Computed values

DFT (r2SCAN) run on La1 P1 Rh2 Sn1 in No. 129 finished: volume-specific absorption cross-section σ_abs/V of a small sphere in H₂O (400–700 nm) = 16 μm²/μm³, volume-specific absorption cross-section σ_abs/V of a small sphere in H₂O (700–1350 nm) = 6.4 μm²/μm³
DFT (r2SCAN) run on Ag3 P1 S3 in No. 161 finished: calculated VBM–CBM gap = 1.47 eV
DFT (r2SCAN) run on O4 Pr1 Sb1 in No. 14 finished: electric field gradient (EFG) Vzz at antimony nuclei = -4.65 ×10²¹ V/m², asymmetry parameter of the electric field gradient at Sb = 0.83, absolute value of the nuclear quadrupole coupling constant of antimony = 61.1 MHz, position of the highest-frequency peak in the antimony NQR spectrum = 16.6 MHz
DFT (r2SCAN) run on C7 Sc5 W2 in No. 65 finished: nearest-neighbour C–C distance = 1.34 Å, NN W–C separation = 2.04 Å, NN Sc–C separation = 2.29 Å